Computed values

GGA-PBEsol run on Ti4N5 (space group I4/m), compare: mixture finished: V0 (PBEsol) = 9.96 Å³ per atom, PBEsol formation enthalpy ΔHf at 0 K = -1.649 eV/atom